Calculated properties

beta′-AgZn (Pm-3m) by DFT (r2SCAN) -> unit cell volume 31.02 Å³, number of formula units Z 1, volume per atom 15.51 Å³
LuPtSn (F-43m) by DFT (r2SCAN) -> cell volume (Z = 4) 277.7 Å³, volume per atom 23.14 Å³
Nb₃V (Pmma) by DFT (PBEsol) -> conventional cell volume (Z = 2) 131.3 Å³
HfZr₂ (P6/mmm) by r²SCAN+SOC -> volume of the unit cell (3 atoms) 67.84 Å³, volume per atom 22.61 Å³
MgCd₂Hg₂S₅ (Imm2) by DFT (PBEsol) -> volume of the unit cell (20 atoms) 490.0 Å³
CaVF6 (C2/m) by r²SCAN+U -> unit cell volume 257.0 Å³, number of formula units Z 2
Magnéli phase Ti₄O₇ by r²SCAN0 -> cell volume 232.5 Å³, number of formula units Z 2
K₂PbTe₃O₁₂ (R3̄m) by DFT (r2SCAN) -> cell volume V (hexagonal axes, 54 atoms) 814.3 Å³, volume per atom 15.08 Å³
MgHgS₂ (R3m) by DFT (PBEsol) -> unit-cell volume (hexagonal axes) 287.5 Å³, number of formula units Z 3
La₃Sb₂P (Fddd) by r²SCAN+rVV10 -> volume of the unit cell (96 atoms) 3100 Å³
Pt₄Sn (I4/m) by TM -> volume of the unit cell (Z = 2) 159.4 Å³
ScMnCo4 (F-43m) by DFT (r2SCAN) -> conventional cell volume (Z = 4) 311.8 Å³
Ca₂PbO₄ (Pbam) by DFT (r2SCAN) -> volume of the unit cell (Z = 2) 193.2 Å³
thortveitite-type In₂Ge₂O₇ (C2/m) by PET-OMAD-S (machine-learned potential) -> cell volume (22 atoms) 286.4 Å³
Mo2CuAl2B2 (Cmmm) by DFT (r2SCAN) -> conventional cell volume 163.5 Å³, number of atoms in the cell 14
KBa₂P₅ (Cmc2₁) by r²SCAN+rVV10 -> cell volume (32 atoms) 862.4 Å³
Cr₇Al (I4/mmm) by SevenNet-0 (machine-learned potential) -> cell volume (Z = 2) 191.9 Å³
HfMoO₅ (I4mm) by CHGNet 0.3.0 (machine-learned potential) -> unit cell volume 271.8 Å³, number of atoms in the cell 14
NbB₆ (Pm3̄m) by DFT (PBE) -> unit cell volume (Z = 1) 67.76 Å³, volume per atom 9.680 Å³
Cr₂ZnN (Cmcm) by MACE-MPA-0 (machine-learned potential) -> volume of the conventional unit cell (16 atoms) 176.9 Å³
CSe (P213) by DFT (LDA) -> unit cell volume 140.8 Å³, number of atoms in the cell 8
GaTeCl (Pnnm) by PET-MAD-S 1.6+D3(BJ) (machine-learned potential) -> volume of the conventional unit cell (12 atoms) 347.9 Å³
GaAlBi₂ (P3m1) by revPBE+D3(BJ) -> unit-cell volume (4 atoms) 126.1 Å³, volume per atom 31.53 Å³
SrSi₂ (Fddd) by DFT (PBEsol) -> cell volume V (Z = 8) 533.5 Å³
Na₃CaBiSe₄ (P4̄3m) by DFT (PBE) -> volume of the conventional unit cell (9 atoms) 293.7 Å³
Ta2CdCl6 (C2/m) by HSE06+D3(BJ) -> unit-cell volume (18 atoms) 409.4 Å³
Zr₄CuGa (P4/mcc) by r²SCAN+rVV10 -> volume of the conventional unit cell 234.7 Å³, number of atoms in the cell 12
Cr₃HfCN₃ (P4/mmm) by hybrid DFT (HSE06) -> cell volume V 79.74 Å³, number of atoms in the cell 8
KTlO₂ (R3̄m) by hybrid DFT (HSE06) -> unit-cell volume (hexagonal axes) 187.4 Å³, number of atoms in the cell 12, volume per atom 15.62 Å³
CaAgInSe3 (Cm) by DFT (r2SCAN) -> unit cell volume 365.2 Å³, number of atoms in the cell 12
VSe2 (Pa-3) by PBE+D3(BJ) -> volume of the unit cell (12 atoms) 232.2 Å³, volume per atom 19.35 Å³
wolframite-type MgMoO4 (P2/c) by DFT (r2SCAN) -> volume of the conventional unit cell (Z = 2) 130.3 Å³, volume per atom 10.86 Å³